Within r2SCAN, MgTiIrGa in No. 216 (remark: signs depend on the cell's orientation) is found to have a r41 (ionic) of -0.48 pm/V.

Within PBEsol, AgCu$_{2}$AuSn$_{2}$ in No. 63 is found to have a Debye temperature from elastic constants of 209.7 K.

Within r2SCAN, Sc$_{3}$Ag$_{8}$ in No. 12 is found to have a mean atomic volume of 18.2 Å^3/atom.

Within r2SCAN, MnAu$_{5}$ in No. 189 is found to have a mean atomic volume of 17.2 Å^3/atom.

Within HSE06, as a correction to r2SCAN+rVV10, a (001)-oriented surface of Cu$_{2}$MgSiTeSe$_{3}$ in No. 8 is found to have a surface ionization potential from the HSE06 hybrid functional of 5.24 eV and a surface EA (HSE06) of 3.42 eV.

Within r2SCAN+rVV10, the Mg(10$\bar{1}$0)/InSe monolayer contact is found to have a rigid work of separation of 0.416 J m-2, an interlayer distance of 2.608 Å and a contact work function of 3.785 eV.

Al$_{2}$Te$_{2}$Se in No. 9 was studied in r2SCAN+rVV10, where its incompressibility equals 30 GPa.

Within r2SCAN, Ti$_{4}$Ru$_{3}$Cu$_{3}$ in No. 11 is found to have a ρ of 8.31 g/cc, an energy relative to competing phases of 9 meV/atom, a cohesive energy of the solid of 5.47 eV/atom and a DOS at E$_{F}$ of 0.39 per eV per atom.

Within HSE06, CuGeAsTe in I212121 is found to have a calculated smallest direct gap of 0.49 eV.

Within r2SCAN+rVV10, Sr$_{3}$TeS$_{2}$ in No. 71 is found to have a ΔE$_{f}$ of -2.28 eV/atom.

Within HSE06 + SOC, conduction-band electrons in zirconium tritelluride in No. 11 is found to have a thermopower S with 1e+18 carriers/cm³ at 300 K of -22 uV/K, a thermopower S with 1e+19 carriers/cm³ at 300 K of -22 uV/K, a thermopower S with 1e+20 carriers/cm³ at 300 K of -20 uV/K and a thermopower S with 1e+21 carriers/cm³ at 300 K of -10 uV/K.

Y6TaO12 in R-3 was studied in r2SCAN, where its band gap pressure coefficient equals 2.5 meV/GPa, its calculated band gap volume deformation potential equals -0.41 eV, its calculated derivative of the smallest direct gap with respect to ln V equals -0.20 eV, its d ln M/d ln V equals 0.15 and its incompressibility K equals 163 GPa.

Cu$_{5}$Hg in No. 65 was studied in MACE-MPA-0 (machine-learned potential), where its incompressibility equals 116 GPa.

Interstitial Nb ($\mathrm{Nb_{i}}$) in M-yttrium niobate was studied in HSE06, where its (+5/+4) defect level above the top of the valence band equals 2.34 eV, its (+5/+4) defect level below the bottom of the conduction band equals 2.90 eV, its (+4/+3) defect level above the top of the valence band equals 2.42 eV, its (+4/+3) defect level below the bottom of the conduction band equals 2.82 eV, its (+3/+2) defect level above the top of the valence band equals 2.83 eV and its (+3/+2) defect level below the bottom of the conduction band equals 2.41 eV.

Within r2SCAN, SrCdP$_{2}$O$_{7}$ in No. 14 is found to have a minimum P–O interatomic distance of 1.51 Å, a minimum Cd–O interatomic distance of 2.18 Å and a minimum Sr–O interatomic distance of 2.55 Å.

Within r2SCAN+U+rVV10, manganese(II) hexafluoroarsenate in No. 2 is found to have a calculated electronic band gap of a single layer of 4.37 eV.

Ca3PbS4 in P4/mmm was studied in HSE06, where its ΔE$_{f}$ equals -1.87 eV/atom.

Within HSE06, the Sc–Ti complex (ScAl–TiAl) in aluminum nitride is found to have an E$_{bind}$ for Fermi level at the valence band maximum (energy released on pairing) of 0.07 eV, an E$_{bind}$ for Fermi level in the middle of the gap (energy released on pairing) of 0.07 eV, an E$_{bind}$ for Fermi level at the conduction band minimum (energy released on pairing) of 0.25 eV and an E$_{bind}$ for neutral pair from neutral constituents (energy released on pairing) of 0.09 eV.

Within r2SCAN, Li2PdP2O7 in Imma is found to have a high-frequency dielectric constant of 2.87, an ionic dielectric constant of 2.01, a real part of the refractive index of 1.69, a linear birefringence of 0.032, a sub-bandgap reflectance of 0.066 and an electronic polarizability α$_{e}$ of 13.7 Å³ per formula unit.

Within r2SCAN+U, monoclinic CoGaNbO₆ in C2 (remark: the magnetic order is undecided) is found to have a maximum atomic magnetic moment μ$_{max}$ of 0.88 μ_B, a μ_0M_s of 0.11 T and an E(lowest non-FM order) − E(FM) of 0.0 meV per magnetic atom.

weberite-type Y$_{3}$TaO$_{7}$ in No. 20 was studied in HSE06, where its calculated smallest direct gap equals 5.45 eV, its calculated E$_{g}$ (with SOC) equals 5.18 eV, its ρ equals 6.37 g/cc and its energy relative to competing phases equals -11 meV/atom.

Within r2SCAN+rVV10 shifted to the HSE06 gap, RbAg$_{2}$TeBr$_{8}$ in No. 2 is found to have a refractive index n at 24° from [010] (λ = 589 nm) of 1.85, an index of refraction at 589 nm approximately perpendicular to the bc-plane of 2.48 and a refractive index n for 589 nm light polarised at 37° to the c axis of 2.69.

Within RS-DDH, magnesium telluride in No. 136 is found to have a calculated energy band gap of 3.57 eV. In experiments on MgTe (phase not stated), the band gap is 3.5 eV (approximate).

LiLa2TaS4O2 in P1 was studied in PBEsol, where its effective mass of electrons equals 0.83 m₀.

Within HSE12s, IrNiSn$_{4}$ in No. 166 is found to have an incompressibility of 113 GPa.

Within HSE06 + SOC, holes in BiSc3S6 in P21/m is found to have a maximum S²σ/τ at 300 K of 6.0 ×10¹⁰ W/(m K² s), a maximum S²σ/τ at 600 K of 12 ×10¹⁰ W/(m K² s) and a maximum S²σ/τ at 900 K of 19 ×10¹⁰ W/(m K² s).

Within HSE06, RbLiFeSe$_{2}$ in No. 119 is found to have a calculated energy band gap of 2.66 eV.

InSn$_{7}$ in No. 121 was studied in AM05, where its mean atomic volume equals 26.8 Å^3/atom.

Within PBEsol, Y$_{6}$PO$_{12}$ in No. 148 is found to have a frequency of the lowest Γ-point optical mode (negative values denote imaginary frequencies) of 109.3 cm-1.

TiTaMoMn in No. 216 was studied in r2SCAN, where its DOS at the Fermi level equals 0.91 per eV per atom.

Mo$_{16}$Se$_{31}$ in No. 160 (spin polarisation off) was studied in r2SCAN+rVV10, where its mean atomic volume equals 20.9 Å^3/atom.

Within r2SCAN+rVV10, C$_{9}$H$_{10}$Br$_{2}$N$_{2}$O$_{3}$ in No. 2 is found to have a N 2p orbital occupancy per atom of 3.3, a barycentre of the filled part of the N 2p band referenced to the valence band edge E$_{v}$ of -5.67 eV, a Br 4p orbital occupancy per atom of 5.0 and a barycentre of the filled part of the Br 4p band referenced to the valence band edge E$_{v}$ of -2.99 eV.